AsGa2In4P5 (P3m1)
functional: HSE
E_form: -0.35 eV/atom

AcBa4S5 (I4/m)
functional: r2SCAN+rVV10
shortest Ac–S distance: 3.03 Å
shortest Ba–S distance: 3.15 Å

Ba12Ga3O4 (Im-3), (100) surface, ending in half a plane of O over 2 Ba
functional: r2SCAN+rVV10
isotropic part of the surface stress tensor (positive for tension): -0.2 N/m

Zn2ZrGe2 (Cmcm), (001) surface, 9.5 Å film
functional: r²SCAN
electronic density of states near the Fermi level (within about 0.2 eV): 0.441 states/eV per atom